DFT results

Compound	Space group	System	Theory	Remark	Result
tetragonal Mo3Hf5O(113) surface	P4/mmm, no. 123	-	PBEsol	-	γ_surf 2.38 J m⁻²
tetragonal PuRb2O5	P4/mmm, no. 123	-	r2SCAN	-	shortest Pu–O distance 1.86 Å; shortest Rb–O distance 3.10 Å
orthorhombic FeCrV6	Cmmm, no. 65	-	r2SCAN	-	second-order elastic constant C11 314 GPa; second-order elastic constant C12 117 GPa; second-order elastic constant C13 67.7 GPa; second-order elastic constant C22 277 GPa; second-order elastic constant C23 133 GPa; second-order elastic constant C33 253 GPa
orthorhombic cesium hydroxide (CsOH)	Pnma, no. 62	-	r2SCAN shifted to the HSE06 gap	-	lowest photon energy with direct absorption coefficient α_dir ≥ 1 μm⁻¹ 5.54 eV; calculated absorption onset energy minus bandgap 0.12 eV; lowest photon energy with direct absorption coefficient α_dir ≥ 10 μm⁻¹ 6.34 eV; direct-transition absorption coefficient α(589 nm) 0.00 per μm; ideal solar cell efficiency η (thickness L = 0.5 μm, direct absorption) 0.0 %
monoclinic BiYO4	P2/c, no. 13	-	LDA	doubtful: it includes the strain energy of another functional's geometry	formation enthalpy -2.41 eV/atom
AuAg2In	I-4m2	-	BEEF-vdW	without LO-TO splitting	highest Γ-point phonon frequency 132 cm-1
La3OS2	P-3m1	-	r2SCAN	-	ε2^inter(3 eV) 2.7; ε2^inter(5 eV) 2.4
SrAu2AgAl2	P-3m1	(11-20) surface, 8.8 Å film	PBEsol	-	density of states within about 0.2 eV of the Fermi energy 0.494 states/eV per atom
AgMn2Te4	Fd-3m	-	HSE06	-	calculated energy gap 0.00 eV
K6PtAs2	R-3m	-	r2SCAN+rVV10	-	onset of interband transitions 0.35 eV; total solar absorptance of an opaque surface 72 %; visible light transmission (VLT) through a 10 nm film 51 %; width of the hyperbolic region 0.25 eV; average imaginary part of the interband relative permittivity (800–2500 nm) 3.4
monoclinic Ge5Se7	C2/m, no. 12	-	r2SCAN-L	doubtful: it includes the strain energy of another functional's geometry	formation enthalpy -0.16 eV/atom
tetragonal CaBaSi	P4/nmm, no. 129	600 K	r2SCAN	-	frequency at 50% cumulative lattice thermal conductivity 60 cm-1; frequency at 90% cumulative lattice thermal conductivity 175 cm-1
gittinsite (ZrCaSi2O7)	-	oxygen monovacancy, Wyckoff position 2b at (0, 0.23, 0.5), most favourable chemical potential limit for the defect	r2SCAN with HSE06 band edges	further charges may be stable	E_form at the VBM (q = +2) -6.63 eV; E_form at the VBM (q = 0) 1.33 eV
orthorhombic Mn2Zn3O7	Cmc2_1, no. 36	-	r2SCAN+U	-	second-order elastic constant C44 97.5 GPa; second-order elastic constant C55 78.2 GPa; second-order elastic constant C66 96.1 GPa
Pt6Zn5Al	Immm	-	r2SCAN	-	K0 200 GPa
cubic V2CrO7	Pa-3, no. 205	-	r2SCAN+U	-	shortest V–O distance 1.68 Å; shortest Cr–O distance 1.88 Å
amorphous Si58B42 oxide	-	-	r2SCAN+rVV10	a learned potential made the glass	density 2.081 g/cm³; Young's modulus E 43.581 GPa; average cation coordination number 3.578; average bond length 1.530 Å; ΔEf -2.800 eV/atom
rhombohedral hafnium tin carbide (Hf2SnC)	R3m, no. 160	-	r2SCAN-L	-	density of states within about 0.2 eV of the Fermi energy 0.345 states/eV per atom; mean Fermi speed 6.449 10⁵ m/s
orthorhombic Mn2B2Ge	Cmmm, no. 65	-	PET-OMat-S (machine-learned potential)	-	K0 194 GPa
Sn3GeO5	P21	electrons	r2SCAN with spin–orbit coupling	-	thermoelectric power (TEP) at 300 K with doping of 1e+18 per cubic centimetre -532 uV/K; thermoelectric power (TEP) at 300 K with doping of 1e+19 per cubic centimetre -337 uV/K; thermoelectric power (TEP) at 300 K with doping of 1e+20 per cubic centimetre -158 uV/K; thermoelectric power (TEP) at 300 K with doping of 1e+21 per cubic centimetre -52 uV/K
L12 Rh3V	-	cobalt atom occupying a vanadium lattice site, sublattice concentration 1/8	r2SCAN	-	density of states within about 0.4 eV of the Fermi energy 0.746 states/eV per atom; spin polarization near the Fermi level -0.67 %; total spin magnetic moment of the cell 3.981 μB; maximum atom-resolved spin moment 2.348 μB
Li4BaCu3F12	Im-3	-	r2SCAN	-	formation enthalpy -2.74 eV/atom
tetragonal CrMnN2	I-42d, no. 122	-	r2SCAN	-	Vzz at the Mn nucleus 1.40 ×10²¹ V/m²; asymmetry parameter of the electric field gradient at Mn 0.00; Mn NQCC (absolute value) 11.2 MHz; highest nuclear quadrupole resonance frequency of manganese 3.36 MHz; Vzz at the Cr nucleus -1.51 ×10²¹ V/m²; asymmetry parameter of the electric field gradient at Cr 0.00
orthorhombic IrCuBa2Ge6	Amm2, no. 38	-	HSE06	-	formation enthalpy -0.46 eV/atom
orthorhombic AuPtRhZr	Pmmm, no. 47	-	r2SCAN	-	plasma frequency 2.51 eV; RMS Fermi velocity 6.47 ×10⁵ m/s; product of resistivity and mean free path 57.7 ×10⁻¹⁶ Ω m²; smallest intraband plasma frequency 2.30 eV; largest intraband plasma frequency 2.76 eV; ρλ along the most favorable axis 46.4 ×10⁻¹⁶ Ω m²
trigonal AlIn2N3	P3m1, no. 156	(0001) biaxial strain, ε = -1%	HSE06	-	calculated lowest direct band-gap energy E_dir 1.356 eV
rhombohedral Zn2BeMgTe4	R3m, no. 160	(10-10) biaxial strain, ε = -0.8%	PBEsol	without LO-TO splitting	highest Γ-point phonon frequency 474 cm-1
Ta(110) on PtSi(011) (MnP structure)	-	-	r2SCAN+rVV10	this method failed its lab check	reversible work per unit area to separate the interface into two free surfaces 3.74 J m⁻²; interfacial work of adhesion (bounded above by 2γ of the metal) 3.74 J m⁻²; Young's contact angle 72 degrees
triclinic SrCuSe2O8	P-1, no. 2	-	HSE06	-	calculated direct gap Eg^dir 4.23 eV
orthorhombic ZrBa2O3	Immm, no. 71	-	r2SCAN	-	second-order elastic constant C11 89.5 GPa; second-order elastic constant C12 48.9 GPa; second-order elastic constant C13 49.9 GPa; second-order elastic constant C22 224 GPa; second-order elastic constant C23 64.0 GPa; second-order elastic constant C33 175 GPa
weberite-type NbLa3O7(010) surface	Pnma, no. 62	La-terminated, with 2 O beneath, from the bulk band edges	r2SCAN	-	surface IP 3.27 eV
Ba2Cu2CoO2S2	I4/mmm	at 9 GPa	PBEsol	-	magnetic moment 0.19 Bohr magnetons per atom